Simulation summary

1. Sn4PbMgSe6 (P2/m): HISS unit cell volume (Z = 1) 322.0 Å³
2. Fe2La2CSi2 (C2/m): PET-OMat-S (machine-learned potential) volume of the conventional unit cell (14 atoms) 248.5 Å³
3. CoNiAl (P3m1): r2SCAN meta-GGA (remark: doubtful) unit cell volume 71.92 Å³, number of formula units Z 2
4. Sn2Al2O7 (C2/c): HSE06 hybrid DFT cell volume V 568.0 Å³, number of atoms in the cell 44, volume per atom 12.91 Å³